* YCo2Ga3 intermetallic (Cmcm, no. 63): r2SCAN distance to the convex hull 53 meV/atom, E_coh per atom 4.09 eV per atom, DOS(E_F) 0.52 per eV per atom, bare Sommerfeld coefficient 7.38 mJ/(mol K²), theoretical density 7.37 g/cc
* Ba4Ca5 intermetallic (I4/mmm, no. 139): r2SCAN distance to the convex hull 36 meV/atom, E_coh per atom 2.03 eV per atom, DOS(E_F) 0.90 per eV per atom, bare Sommerfeld coefficient 19.08 mJ/(mol K²), theoretical density 2.57 g/cc
* CuNiCrO4 (copper nickel chromium oxide) (Imma, no. 74): r²SCAN+U distance to the convex hull 46 meV/atom, DOS(E_F) 0.30 per eV per atom, bare Sommerfeld coefficient 4.90 mJ/(mol K²), theoretical density 5.66 g/cc
* CaY2HfN4 (calcium yttrium hafnium nitride) (P2/m, no. 10): r2SCAN distance to the convex hull 95 meV/atom, E_coh per atom 6.27 eV per atom, DOS(E_F) 0.008 per eV per atom, bare Sommerfeld coefficient 0.152 mJ/(mol K²), theoretical density 6.83 g/cc, ΔH_f (incl. SOC) -1.792 eV per atom
* NiPd2Zn9 intermetallic (P-1, no. 2): r2SCAN distance to the convex hull 92 meV/atom, E_coh per atom 2.40 eV per atom, DOS(E_F) 0.28 per eV per atom, bare Sommerfeld coefficient 8.0 mJ/(mol K²), theoretical density 8.68 g/cc
* Sr3MgAl intermetallic (Cmcm, no. 63): r2SCAN distance to the convex hull 60 meV/atom, E_coh per atom 2.22 eV per atom, DOS(E_F) 0.69 per eV per atom, bare Sommerfeld coefficient 8.10 mJ/(mol K²), theoretical density 2.77 g/cc
* Ta3Pd7Au2 intermetallic (I4/mmm, no. 139): r2SCAN distance to the convex hull 22 meV/atom, E_coh per atom 5.34 eV per atom, DOS(E_F) 0.42 per eV per atom, bare Sommerfeld coefficient 11.8 mJ/(mol K²), theoretical density 14.93 g/cc, ΔH_f (incl. SOC) -0.404 eV per atom
* Cu2RuGa (P4/mmm): r2SCAN distance to the convex hull 61 meV/atom, E_coh per atom 4.34 eV per atom, DOS(E_F) 0.37 per eV per atom, bare Sommerfeld coefficient 3.52 mJ/(mol K²), theoretical density 9.71 g/cc
* Y3RhAg intermetallic (C2/m, no. 12): r2SCAN distance to the convex hull 64 meV/atom, E_coh per atom 4.60 eV per atom, DOS(E_F) 0.79 per eV per atom, bare Sommerfeld coefficient 9.30 mJ/(mol K²), theoretical density 6.44 g/cc
* RhCu3 intermetallic (Cmmm, no. 65): r2SCAN distance to the convex hull 31 meV/atom, E_coh per atom 4.25 eV per atom, DOS(E_F) 0.67 per eV per atom, bare Sommerfeld coefficient 6.32 mJ/(mol K²), theoretical density 10.01 g/cc
* Y8GeSi3Te4 (R-3m): r²SCAN+rVV10 distance to the convex hull 13 meV/atom, E_coh per atom 5.29 eV per atom, DOS(E_F) 0.12 per eV per atom, bare Sommerfeld coefficient 4.5 mJ/(mol K²), theoretical density 5.24 g/cc, ΔH_f (incl. SOC) -1.336 eV per atom
* BaCa3Ag2 (C2/m): r2SCAN distance to the convex hull 57 meV/atom, E_coh per atom 2.50 eV per atom, DOS(E_F) 0.75 per eV per atom, bare Sommerfeld coefficient 10.56 mJ/(mol K²), theoretical density 3.72 g/cc
* BaIr2Zn3 intermetallic (Cmcm, no. 63): r2SCAN distance to the convex hull 8 meV/atom, E_coh per atom 3.80 eV per atom, DOS(E_F) 0.55 per eV per atom, bare Sommerfeld coefficient 7.74 mJ/(mol K²), theoretical density 10.23 g/cc, ΔH_f (incl. SOC) -0.351 eV per atom
* Ba2Pt6SnSb (C2/m): r2SCAN distance to the convex hull 38 meV/atom, E_coh per atom 5.12 eV per atom, DOS(E_F) 0.39 per eV per atom, bare Sommerfeld coefficient 9.1 mJ/(mol K²), theoretical density 11.63 g/cc, ΔH_f (incl. SOC) -0.680 eV per atom
* YPd6In (P4/mmm): r2SCAN distance to the convex hull 14 meV/atom, E_coh per atom 4.57 eV per atom, DOS(E_F) 0.64 per eV per atom, bare Sommerfeld coefficient 12.00 mJ/(mol K²), theoretical density 10.53 g/cc
* Sr8PtAgAu2 intermetallic (P2/m, no. 10): r2SCAN distance to the convex hull 21 meV/atom, E_coh per atom 2.99 eV per atom, DOS(E_F) 0.51 per eV per atom, bare Sommerfeld coefficient 14.4 mJ/(mol K²), theoretical density 4.69 g/cc, ΔH_f (incl. SOC) -0.500 eV per atom